r2SCAN meta-GGA gives Cd₆Co (No. 148) (remark: doubtful: the cell isn't fully relaxed; another spin order may be lower) a magnetic moment per formula unit of 1.67 μB.

r2SCAN meta-GGA gives ScTaB₄ (No. 71) a magnetic moment per formula unit of 0.00 μB.

DFT (PBEsol) predicts that FeIn₅ (No. 140) (remark: another spin order may be lower) has a magnetic moment per formula unit of 1.72 μB.

r2SCAN meta-GGA gives LiCa3NbN4 (C2/c) a magnetic moment per formula unit of 0.00 μB.

rev-vdW-DF2 gives LuOBr (No. 59) a magnetic moment per formula unit of 0.00 μB.

r²SCAN+rVV10 gives PdPtTe (No. 129) a magnetic moment per formula unit of 0.00 μB.

r2SCAN meta-GGA predicts that MgTa2N4 (Pnma) has a magnetic moment per formula unit of 0.00 μB.

r2SCAN meta-GGA gives Sr₉LaNi₅O₂₀ (No. 44) (remark: the magnetic order is undecided) a magnetic moment per formula unit of 1.74 μB.